DFT results

## AgCa<sub>2</sub>SbS<sub>4</sub> [Fmm2]
HSE results
calculated minimum vertical gap between the valence and conduction bands: 1.49 eV
calculated band gap including spin-orbit coupling: 1.42 eV
calculated direct band gap with SOC: 1.42 eV

## PbSiF<sub>6</sub> [R-3]
HSE results
calculated minimum vertical gap between the valence and conduction bands: 7.40 eV

## TlKRb<sub>2</sub>F<sub>4</sub> [P2/m]
HSE results
calculated minimum vertical gap between the valence and conduction bands: 5.35 eV
calculated band gap including spin-orbit coupling: 5.03 eV
calculated direct band gap with SOC: 5.07 eV

## NaBi2IrO6 [P21/c]
HSE results
calculated minimum vertical gap between the valence and conduction bands: 1.54 eV

## PaLi<sub>2</sub>SbO<sub>6</sub> [R-3]
HSE results
calculated minimum vertical gap between the valence and conduction bands: 5.04 eV
calculated band gap including spin-orbit coupling: 4.77 eV
calculated direct band gap with SOC: 4.91 eV

## Ba2LaAuO6 [Fm-3m]
HSE results
calculated minimum vertical gap between the valence and conduction bands: 3.54 eV
calculated band gap including spin-orbit coupling: 3.46 eV
calculated direct band gap with SOC: 3.48 eV

## CdBeGe<sub>2</sub>P<sub>4</sub> [I-4]
HSE results
calculated minimum vertical gap between the valence and conduction bands: 2.01 eV

## Ba<sub>3</sub>GeS<sub>5</sub> [Pnma]
HSE results
calculated minimum vertical gap between the valence and conduction bands: 3.35 eV
experimental value: band gap = 3.0 eV (orthorhombic, single crystal)

## C₂H₄AgN₅O₅ [Cc, monoclinic]
HSE results
calculated minimum vertical gap between the valence and conduction bands: 4.67 eV
calculated band gap including spin-orbit coupling: 4.53 eV

## C<sub>7</sub>H<sub>11</sub>Cl<sub>4</sub>N<sub>2</sub>Sb [C2/c]
HSE results
calculated minimum vertical gap between the valence and conduction bands: 4.13 eV
calculated band gap including spin-orbit coupling: 4.05 eV
calculated direct band gap with SOC: 4.05 eV

## Sb<sub>4</sub>O<sub>5</sub>F<sub>2</sub> [P2<sub>1</sub>/c]
HSE results
calculated minimum vertical gap between the valence and conduction bands: 4.25 eV
calculated band gap including spin-orbit coupling: 3.83 eV
calculated direct band gap with SOC: 4.15 eV

## Sb3SeBr7 [P3m1]
HSE results
calculated minimum vertical gap between the valence and conduction bands: 2.56 eV
calculated band gap including spin-orbit coupling: 2.19 eV
calculated direct band gap with SOC: 2.42 eV

## LiSc(BH4)4 [Ccc2]
HSE results
calculated minimum vertical gap between the valence and conduction bands: 6.18 eV
calculated band gap including spin-orbit coupling: 6.16 eV

## Ca<sub>2</sub>Ge [Pnma], at the r2SCAN geometry
HSE06 with spin-orbit coupling results
calculated minimum vertical gap between the valence and conduction bands: 0.73 eV

## CaAl<sub>2</sub>O<sub>7</sub>B<sub>2</sub> [R32]
HSE results
calculated minimum vertical gap between the valence and conduction bands: 6.52 eV
calculated band gap including spin-orbit coupling: 6.50 eV

## Ca<sub>2</sub>Ge<sub>7</sub>O<sub>16</sub> [P-4b2]
GW (G0W0 from r²SCAN) results
calculated minimum vertical gap between the valence and conduction bands: 6.03 eV
Z factor at the valence band edge: 0.79
Z(CBM): 0.84
calculated band gap including spin-orbit coupling: 5.99 eV
calculated direct band gap with SOC: 6.03 eV
experimental value: optical gap = 5.5 eV (powder, diffuse reflectance)